Simulation summary

Calculations on 4H-ZnSe (at 300 K) with DFT (r2SCAN) yield a Λ_median of heat-carrying phonons of 120 nm, a thermal-conductivity-weighted median phonon group velocity of 2.2 km s⁻¹ and a median relaxation time of heat-carrying phonons of 56 ps.

Calculations on CmTeCl (P4/nmm) (at 300 K) with r2SCAN+rVV10 yield a Λ_median of heat-carrying phonons of 10 nm, a thermal-conductivity-weighted median phonon group velocity of 2.0 km s⁻¹ and a median relaxation time of heat-carrying phonons of 6.4 ps.

Calculations on Ag4SiO4 (P42/n) (at 300 K) with DFT (r2SCAN) yield a Λ_median of heat-carrying phonons of 3.0 nm and a thermal-conductivity-weighted median phonon group velocity of 1.4 km s⁻¹.

Calculations on MnPS4 (C2/m) (at 300 K) with r2SCAN+rVV10 yield a Λ_median of heat-carrying phonons of 51 nm, a thermal-conductivity-weighted median phonon group velocity of 3.9 km s⁻¹ and a median relaxation time of heat-carrying phonons of 11 ps.

Calculations on Cs2Li2TiO4 (P-1) (at 300 K) with DFT (r2SCAN) yield a Λ_median of heat-carrying phonons of 15 nm, a thermal-conductivity-weighted median phonon group velocity of 2.0 km s⁻¹ and a median relaxation time of heat-carrying phonons of 7.1 ps.

With r2SCAN+rVV10, we obtain for ZnBeTe2 (Cm) (at 600 K) a Λ_median of heat-carrying phonons of 72 nm, a thermal-conductivity-weighted median phonon group velocity of 2.1 km s⁻¹ and a median relaxation time of heat-carrying phonons of 33 ps.

With r2SCAN+U, we obtain for VO2 (P-1) (at 600 K) a Λ_median of heat-carrying phonons of 5.6 nm, a thermal-conductivity-weighted median phonon group velocity of 3.6 km s⁻¹ and a median relaxation time of heat-carrying phonons of 1.5 ps.

With DFT (r2SCAN), we obtain for Y3MnInS7 (P63) (at 300 K) a Λ_median of heat-carrying phonons of 24 nm, a thermal-conductivity-weighted median phonon group velocity of 2.5 km s⁻¹ and a median relaxation time of heat-carrying phonons of 8.2 ps.

Calculations on YAlS3 (Pnma) (at 600 K) with DFT (r2SCAN) yield a Λ_median of heat-carrying phonons of 5.5 nm, a thermal-conductivity-weighted median phonon group velocity of 2.8 km s⁻¹ and a median relaxation time of heat-carrying phonons of 1.9 ps.

With DFT (r2SCAN), we obtain for TiW7 (Im-3m) (at 300 K) a Λ_median of heat-carrying phonons of 160 nm, a thermal-conductivity-weighted median phonon group velocity of 2.7 km s⁻¹ and a median relaxation time of heat-carrying phonons of 56 ps.

Calculations on orthorhombic La2TiO5 (at 300 K) with DFT (r2SCAN) yield a Λ_median of heat-carrying phonons of 16 nm, a thermal-conductivity-weighted median phonon group velocity of 2.8 km s⁻¹ and a median relaxation time of heat-carrying phonons of 5.6 ps.

With DFT (r2SCAN), we obtain for AgZn2BO4 (I-42m) (at 600 K) a Λ_median of heat-carrying phonons of 15 nm, a thermal-conductivity-weighted median phonon group velocity of 2.4 km s⁻¹ and a median relaxation time of heat-carrying phonons of 6.1 ps.

Calculations on cubic RbMnF3 (at 300 K) with r2SCAN+U yield a Λ_median of heat-carrying phonons of 2.8 nm, a thermal-conductivity-weighted median phonon group velocity of 2.4 km s⁻¹ and a median relaxation time of heat-carrying phonons of 1.2 ps.

Calculations on Cs2Gd6N2Te7 (C2/m) (at 300 K) with r2SCAN+rVV10 yield a Λ_median of heat-carrying phonons of 15 nm, a thermal-conductivity-weighted median phonon group velocity of 1.4 km s⁻¹ and a median relaxation time of heat-carrying phonons of 11 ps.

Calculations on Y2PdO4 (Pbca) (at 300 K) with DFT (r2SCAN) yield a Λ_median of heat-carrying phonons of 22 nm, a thermal-conductivity-weighted median phonon group velocity of 3.0 km s⁻¹ and a median relaxation time of heat-carrying phonons of 6.9 ps.

With DFT (r2SCAN), we obtain for SrSnIrO6 (P-31c) (at 600 K) a Λ_median of heat-carrying phonons of 14 nm, a thermal-conductivity-weighted median phonon group velocity of 2.4 km s⁻¹ and a median relaxation time of heat-carrying phonons of 5.7 ps.

Calculations on Ba3Hf2O7 (I4/mmm) (at 300 K) with DFT (r2SCAN) yield a Λ_median of heat-carrying phonons of 17 nm, a thermal-conductivity-weighted median phonon group velocity of 2.7 km s⁻¹ and a median relaxation time of heat-carrying phonons of 7.5 ps.

Calculations on SrW2O6 (C2/m) (at 600 K) with r2SCAN+U yield a Λ_median of heat-carrying phonons of 9.6 nm, a thermal-conductivity-weighted median phonon group velocity of 2.3 km s⁻¹ and a median relaxation time of heat-carrying phonons of 4.1 ps.

With DFT (r2SCAN), we obtain for Bi2Si3O9 (P63/m) (at 300 K) a Λ_median of heat-carrying phonons of 54 nm, a thermal-conductivity-weighted median phonon group velocity of 2.4 km s⁻¹ and a median relaxation time of heat-carrying phonons of 18 ps.

With DFT (r2SCAN), we obtain for Sr6HfO8 (Fm-3m) (at 300 K) a Λ_median of heat-carrying phonons of 44 nm, a thermal-conductivity-weighted median phonon group velocity of 3.1 km s⁻¹ and a median relaxation time of heat-carrying phonons of 11 ps.

With r2SCAN+U+rVV10, we obtain for CsMnCl3 (R-3m) (at 300 K) a Λ_median of heat-carrying phonons of 9.3 nm, a thermal-conductivity-weighted median phonon group velocity of 1.7 km s⁻¹ and a median relaxation time of heat-carrying phonons of 5.3 ps.

With r2SCAN+rVV10, we obtain for antiperovskite Sr3BiN (at 600 K) a Λ_median of heat-carrying phonons of 2.8 nm, a thermal-conductivity-weighted median phonon group velocity of 1.9 km s⁻¹ and a median relaxation time of heat-carrying phonons of 1.8 ps.

With DFT (r2SCAN), we obtain for YOF (Pnma) (at 300 K) a Λ_median of heat-carrying phonons of 20 nm, a thermal-conductivity-weighted median phonon group velocity of 3.5 km s⁻¹ and a median relaxation time of heat-carrying phonons of 5.1 ps.

With r2SCAN+U, we obtain for HTB-FeF3 (Cmcm) (at 600 K) a Λ_median of heat-carrying phonons of 2.5 nm, a thermal-conductivity-weighted median phonon group velocity of 2.5 km s⁻¹ and a median relaxation time of heat-carrying phonons of 1.1 ps.